DFT results

According to HSE, SrBiRuO₆ (strontium bismuth ruthenium oxide) (space group No. 149) has a computed E_g^dir of 2.29 eV, a D_calc of 6.14 g/cm3 and an E_hull (compound itself excluded from the hull) of 24 meV/atom.

At the r²SCAN+rVV10 level, C₁₄H₁₁ClN₂OS (space group No. 2) shows a computed E_g^dir of 2.58 eV.

According to HSE, C₁₀H₆N₂S₂ (space group No. 15) has a computed E_g^dir of 2.70 eV and a computed electronic band gap E_g with SOC included of 2.51 eV.

According to DFT-LDA, lithium thioindate (space group No. 33) has a computed E_g^dir of 2.20 eV. Measurements on it find a band gap of 3.59 eV (298 K).

According to HSE, Al₄B₂CoO₁₀ (space group No. 14) has a computed E_g^dir of 4.89 eV.

According to HSE, MnRhS₄ (manganese rhodium sulfide) (space group No. 14) has a computed E_g^dir of 0.91 eV, a computed electronic band gap E_g with SOC included of 0.70 eV and a computed direct gap E_g,dir with spin-orbit coupling included of 0.90 eV.

At the HSE level, As₂CrKO₇ (space group No. 2) shows a computed E_g^dir of 4.91 eV.

At the HSE level, stannite CuGaS₄Zn₂ shows a computed E_g^dir of 2.69 eV.

According to HSE, Tb₇RhBr₁₂ (terbium rhodium bromide) (space group No. 148) (remark: 4f levels left out) has a computed E_g^dir of 0.48 eV.

According to HSE, As₃CsSi₃ (space group No. 55) has a computed E_g^dir of 1.87 eV and a computed electronic band gap E_g with SOC included of 1.85 eV.

According to HSE, Bi₆RuO₁₂ (bismuth ruthenium oxide) (space group No. 2) has a computed E_g^dir of 0.58 eV.

According to r²SCAN, SrEuF₄ (strontium europium fluoride) (space group No. 123) has a computed E_g^dir of 0.32 eV.